Computed values

K2Ac2NpS6 (C2/m) by r2SCAN+rVV10 shifted to the HSE06 gap -> static refractive index n(0) 2.05, electronic contribution to the dielectric constant 4.21, index of refraction n for 589 nm light 2.13, optical anisotropy Δn in the long-wavelength limit 0.147, birefringence (λ = 589 nm) 0.176, Abbe number 17